| Formula | Symmetry | Case | Functional | Remark | Result |
|---|---|---|---|---|---|
| ZnPt₃O₆ | Cmmm, no. 65 | - | r2SCAN meta-GGA | - | K_0 221 GPa |
| U₂Ru₅In | Pbam, no. 55 | - | r2SCAN meta-GGA | - | volume 16.6 Å³/atom |
| hexagonal WB₂(0001) on top of monoclinic CaGa₄O₇(201̄) | - | - | r2SCAN+rVV10 with HSE06 band edges | this method failed a lab check: a barrier's change between two metals on one substrate | n-type SBH 0.84 eV; p-type SBH 3.64 eV |
| NH₄BAsO₄F | Cc, no. 9 | - | r2SCAN+rVV10 | - | electron effective mass m_e* along the b direction 0.60 m_0; electron effective mass m_e* at 9° to [101̄] 0.66 m_0; electron effective mass m* along a direction tilted 29° from the reciprocal axis a* 0.69 m_0 |
| Ce₂NiF₁₀·8H₂O | P2₁/c, no. 14 | - | r2SCAN+U+rVV10 | - | Ni local moment 1.74 μB |
| Mo₅Ga | P3̄m1, no. 164 | (101̄4) surface plane | r2SCAN meta-GGA | - | γ_surf 2.79 J/m² |
| Sc6NiZn5 | Immm | - | r2SCAN meta-GGA | - | volume 18.0 Å³/atom |
| CdHg3S2Te2 | Amm2 | - | PET-OMAD-S (machine-learned potential) | - | lowest Γ-point phonon frequency excluding acoustic modes (imaginary reported as negative) 14.16 1/cm |
| Mg3Pd | P63/mmc | - | r2SCAN+SOC | - | electronic density of states near the Fermi level (within about 0.2 eV) 0.432 states/eV per atom |
| lithium nitrate (LiNO₃) | R3̄c, no. 167 | - | derived from AMSET without the carriers' screening of phonons (r2SCAN's bands fitted to HSE06's, with spin-orbit coupling), and from the phonons' Boltzmann equation (r2SCAN+rVV10) | - | p-type zT_max at 600 K with κ_lat extrapolated from 300 K 0.101 |
| GaBP₂ | P4̄m2, no. 115 | - | DFT (PBEsol) | doubtful: the gap is so narrow that the bands may be inverted | CBM effective mass 0.25 m_0 |
| CoCr2Se3S | Cm | - | HSE06 hybrid DFT | - | calculated E_g 1.48 eV |
| Ba5CaMg6 | Immm | - | r2SCAN meta-GGA | - | interband imaginary permittivity ε″ at 3 eV 6.6; interband imaginary permittivity ε″ at 5 eV 2.1 |
| CaSbTe₂F | P4/nmm, no. 129 | - | r2SCAN+rVV10 | - | density ρ 5.43 g/cc |
| Ta₆NiRu | Pm3̄, no. 200 | - | r2SCAN meta-GGA | - | elastic tensor component C11 449 GPa; elastic tensor component C12 118 GPa; elastic tensor component C44 78.7 GPa |
| Cr₂AlB₂ MAB phase | - | vanadium-for-chromium substitution, dopant: V, 10% | DFT (PBEsol) | - | electronic density of states near the Fermi level (within about 0.4 eV) 0.610 states/eV per atom |